compound; symmetry; case; functional; remark; result; observed
In₃Sr; P6₃/mmc; -; r²SCAN; -; "ω_max 142 cm⁻¹; phonon band centre 82 cm⁻¹; Debye temperature from the first moment of the phonon density of states 158 K; largest gap in the phonon spectrum 0 cm⁻¹; zero-point vibrational energy (ZPVE) 15.3 meV atom⁻¹; c_v at 298 K 0.228 kJ/(kg K)"; -
Si₄C₃Ge; Amm2; neutral V_Ge, 32-atom supercell; LDA; -; electronic density of states near the Fermi level (within about 0.4 eV) 0.115 states/eV per atom; -
SmRh(111) (Pm-3m)/GeS(100) (Pnma) stack; -; -; r2SCAN+rVV10; this method failed a lab check: work of separation; work of separation 2.11 J m⁻²; -
Ir₂Ru; Immm; -; r²SCAN; -; "CIELAB lightness L* 89; CIELAB a* 0.00; b* value 0.00; C* 1"; -
Mg2RhIrO8; Cmmm; -; r²SCAN; without LO-TO splitting; maximum zone-center phonon frequency (no LO-TO splitting) 794 cm⁻¹; -
Zn₃Mg₂La; P6/mmm; -; r²SCAN; -; "stiffness coefficient c11 101 GPa; stiffness coefficient c12 33.0 GPa; stiffness coefficient c13 28.9 GPa; stiffness coefficient c33 135 GPa; stiffness coefficient c44 45.4 GPa"; -
Fm-3m PrH2(110) on Cm AlGa3N4(010) [wurtzite (11-20)]; -; -; r2SCAN+rVV10; -; "shortest distance across the interface 1.71 Å; interface dipole -2.08 eV"; -
Cs₂NaN₃H₆; P4₂/m; -; HSE06; -; calculated band gap E_g 3.06 eV; -
Cd3BeS4; I-42m; S on Cd's site, site 2a at 0 0 0; r2SCAN with HSE06 band edges; further charges may be stable; emission FWHM at 300 K for hole capture in charge state -1 0.48 eV; -
SnSrCs₂Cl₆; Fm-3m; -; DD-RSH-CAM; -; calculated band gap E_g 5.82 eV; -
CuPtNiTa; I-4m2; -; r²SCAN; -; "η_Q(Ta) 0.00; zz component of the Ni electric-field-gradient tensor in its principal axis system -3.69 ×10²¹ V/m²; η_Q(Ni) 0.00"; -
HfY₂N₃; I4/mmm; La_Y, 1-in-10 replacement; optB88-vdW; -; electronic density of states near the Fermi level (within about 0.4 eV) 0.188 states/eV per atom; -
BeHg₂Te₃; Cmc2₁; electrons; HSE06 + spin-orbit coupling; -; "maximum PF/τ at 300 K with a Seebeck coefficient of at least 100 μV/K in magnitude 1.1 ×10¹⁰ W/(m K² s); maximum PF/τ at 600 K with a Seebeck coefficient of at least 100 μV/K in magnitude 6.6 ×10¹⁰ W/(m K² s)"; -
GdAuSn; P63mc; (10-10) surface, ending in AuSn over 2 Gd; r²SCAN; -; magnetic moment within the atomic spheres of the uppermost Gd atoms 7.16 μB; -
Nb₅SrSe₈; C2/m; -; r²SCAN; -; "stiffness coefficient c11 149 GPa; stiffness coefficient c12 41.3 GPa; stiffness coefficient c13 66.0 GPa; stiffness coefficient c22 169 GPa; stiffness coefficient c23 48.4 GPa; stiffness coefficient c33 143 GPa"; -
Cu₃K₄Br₁₀; I4/mmm; -; r2SCAN+rVV10; -; enthalpy of formation -1.13 eV per atom; -
Al₇Au₄Y₃(0 0 1); C2/m; -; r²SCAN; -; surface energy γ 1.38 J m⁻²; -
GaCdPS; R3m; T/K = 300; r²SCAN; -; "third- to second-order force ratio F_3/F_2 in percent at classical thermal displacements 19; 4ph percentage of the scattering rate of heat-carrying modes 17; coherence contribution to lattice thermal conductivity in percent 0.00"; -
Os₂As₃P; Pm; -; r²SCAN; -; "E above hull 11 meV atom⁻¹; cohesive energy of the solid 5.06 eV per atom; mass density 10.68 g cm⁻³; formation energy per atom including spin-orbit coupling -0.339 eV per atom"; -
gallium nitride (GaN); -; C_Ga; HSE06; further charges may be stable; (+/0) donor level below the conduction band 0.03 eV; GaN (P63mc): defect level below the conduction band = 0.4 eV (for C, donor, tentatively Ga site)
wurtzite BeS; P63mc; -; HSE06+BSE; -; "binding energy E_bind of the lowest momentum-direct exciton 0.412 eV; n at 589 nm including e–h interaction 2.489"; -
Ba₃V₄P₆O₂₄; P2₁; -; r2SCAN+U shifted to the HSE06 gap; -; "refractive index in the long-wavelength limit 1.74; electronic part of the relative permittivity (ε_el) 3.02; RI at 589 nm 1.77; long-wavelength birefringence 0.031; birefringence at a wavelength of 589 nm 0.036; Abbe number V_d 32"; -
SrFe2Al9; P6/mmm; -; r2SCAN + spin-orbit coupling; -; "anisotropy constant K 0.068 MJ/m³; anisotropy energy E_ani 0.045 meV per magnetic atom"; -
MgTiSn4; I4/mcm; -; r²SCAN; -; net magnetic moment μ 0.00 Bohr magnetons per atom; -